Computed values

We ran r²SCAN on Bi2AuO5 [P4/ncc] and found that its unit-cell volume (32 atoms) is 433.3 Å³.